AlIn3N6Sc2 (P3m1) / PBEsol / electron effective mass 0.44 m_e
Cl4F2Rb2Ru (C2/m) / r²SCAN+rVV10 / nearest-neighbour Ru–F distance 1.89 angstrom / nearest-neighbour Ru–Cl distance 2.35 angstrom / nearest-neighbour Rb–F distance 2.98 angstrom
SrTa2O3(PO4)2 (R-3m) / r2SCAN / elastic constant C11 225 GPa / elastic constant C12 81.3 GPa / elastic constant C13 44.9 GPa / elastic constant C33 117 GPa / elastic constant C44 56.2 GPa / elastic constant C14 23.5 GPa
AlMo2Ti (F-43m) / EAM (force field) / V/N 17.0 Å³/atom
AgIn(Te1−xSex)2 (x = 0.375) (I-42d), substitutionally disordered alloy / r²SCAN+rVV10 / avg. NN spacing (Ag–Te) 2.77 angstrom / avg. NN spacing (Ag–Se) 2.65 angstrom / avg. NN spacing (In–Te) 2.79 angstrom / avg. NN spacing (In–Se) 2.62 angstrom
Co3Cu2O8 (P-1) / r²SCAN+U / effective electron mass at 20° to the b* axis 1.0 m_e / electron effective mass at 3° from the a axis 5.1 m_e / conduction-band effective mass normal to the (001) plane 38 m_e
AuSb2Sc (Cm) / r2SCAN / nearest-neighbour Au–Sb distance 2.83 angstrom / nearest-neighbour Sc–Au distance 2.92 angstrom
AuGeP (C2) / r²SCAN + spin-orbit coupling (remark: The undoped crystal's own electrons and holes change the coefficient by 10 μV/K or more up to 10¹⁸ per cm³ at 600 K and up to 10¹⁹ at 900 K, and the second set's often at heavier doping and lower temperature too. Those values hang on the gap, and on giving electrons and holes the same relaxation time. r2SCAN usually makes a gap too narrow. HSE06 gives these bands a gap of 0.57 eV) / Seebeck coefficient at zero doping and T = 300 K 63 μV K⁻¹ / Seebeck coefficient at zero doping and T = 600 K 57 μV K⁻¹ / Seebeck coefficient at zero doping and T = 900 K 51 μV K⁻¹
Au4Ca2Pd5 (Fmmm) / r2SCAN / unscreened Drude ħω_p 4.06 eV / minimum unscreened ħω_p over polarizations 3.15 eV / energy of the lowest-lying plasmon 7.48 eV / −Re(ε)/Im(ε) at a wavelength of 633 nm 0.22 / solar energy absorption of an opaque layer 42 % / luminous transmittance of a 10 nm thick film 30 %
a-Ge7Sb33Se10S50 (at.%) / r²SCAN+rVV10 (remark: a learned potential made the glass) / average BEC of Ge 2.76 e / average BEC of S -2.03 e / average BEC of Sb 3.02 e / average BEC of Se -1.77 e
HfMoO6Ti (P4_2nm) / r²SCAN+U / nearest-neighbour Ti–O distance 1.95 angstrom / nearest-neighbour Mo–O distance 2.01 angstrom / nearest-neighbour Hf–O distance 2.06 angstrom
Nb4Ta3Zn (P4/mmm) / r2SCAN / heat of formation -0.02 eV/atom
C2CoSm (Cc) / r2SCAN / V/N 12.5 Å³/atom
Cu3Pt2Zn3 (Pmmm) / r2SCAN / average volume of platinum atoms by Bader partitioning 18.8 Å3 / average volume of copper atoms by Bader partitioning 11.5 Å3 / average volume of zinc atoms by Bader partitioning 11.0 Å3
CrHgO6Te (C2/c) / HSE06 / calculated direct gap Eg^dir 2.87 eV / calculated E_gap with SO coupling 2.85 eV
Nb4Si5Ta2 (Ibam) / r2SCAN / maximum ρλ over the transport axes 39.0 ×10⁻¹⁶ Ω m²